GeNb2O5S (Cc)
functional: r²SCANh
cell volume V: 513.4 Å³
number of formula units Z: 4
volume per atom: 14.26 Å³

Y3AlN (Pm-3m)
functional: r2SCAN
volume of the conventional unit cell: 108.4 Å³
number of atoms in the cell: 5

PbAl2S4 (I422)
functional: r2SCAN
unit-cell volume (14 atoms): 326.5 Å³
volume per atom: 23.32 Å³

GeSi2O6 (C2)
functional: r2SCAN
cell volume (54 atoms): 698.2 Å³

CaAuAs (P6_3mc)
functional: PBEsol
unit cell volume: 130.2 Å³
number of formula units Z: 2

VRh (Cmmm)
functional: PET-OMat-S (machine-learned potential)
unit-cell volume: 109.5 Å³
number of formula units Z: 4
volume per atom: 13.68 Å³

Li3Hg2SbO6 (C2/m)
functional: PET-OMat-S (machine-learned potential)
unit cell volume: 294.2 Å³
number of atoms in the cell: 24
volume per atom: 12.26 Å³

Mg2Cd (I4_1/amd)
functional: r2SCAN
unit cell volume: 512.4 Å³
number of atoms in the cell: 24
volume per atom: 21.35 Å³

LaIn3 (Pm-3m)
functional: PBEsol
unit cell volume: 104.0 Å³
number of formula units Z: 1

B3InSb3As (Pmm2)
functional: r2SCAN
volume of the unit cell (Z = 1): 164.0 Å³

RbSrBeCl5 (C2/c)
functional: r²SCAN+rVV10
unit cell volume (Z = 4): 946.9 Å³

Ta5Cr2 (C2/m)
functional: PBEsol
unit cell volume: 221.7 Å³
number of atoms in the cell: 14

Cu2Au4Zn5 (P2/m)
functional: r2SCAN
cell volume: 168.2 Å³
number of formula units Z: 1

CaMg (Pm-3m)
functional: PBEsol
unit cell volume (Z = 1): 60.48 Å³

SnGeS2 (P4/mmm)
functional: LDA
volume of the conventional unit cell: 84.25 Å³
number of formula units Z: 1

Ga2AlPTe3 (Cm)
functional: SG4
cell volume V (14 atoms): 374.5 Å³